Calculated properties

| formula | symmetry | measured | theory | result |
|---|---|---|---|---|
| Ba8Bi4H2O | I4/mmm | - | r2SCAN+rVV10 | gap slope with pressure -47.9 meV/GPa; calculated gap slope with log volume 1.64 eV; calculated least direct gap slope with log volume 1.64 eV; hydrostatic bulk modulus 34.4 GPa |
| ZnTe | F-43m | pressure slope of the gap 83 meV/GPa (zincblende, direct gap), bulk modulus 51 GPa (zincblende) | r2SCAN+rVV10 | gap slope with pressure 97.5 meV/GPa; calculated gap slope with log volume -5.09 eV; calculated least direct gap slope with log volume -5.09 eV; hydrostatic bulk modulus 52.2 GPa |
| Ba5Ru3O12 | Pnma | - | r2SCAN meta-GGA | gap slope with pressure -7.9 meV/GPa; calculated gap slope with log volume 0.64 eV; calculated least direct gap slope with log volume 0.72 eV; log moment slope with log volume 0.60; hydrostatic bulk modulus 80.9 GPa |
| CaSn2O3 | Pnma | - | r2SCAN+rVV10 | gap slope with pressure -132 meV/GPa; calculated gap slope with log volume 3.79 eV; calculated least direct gap slope with log volume 3.86 eV; hydrostatic bulk modulus 28.8 GPa |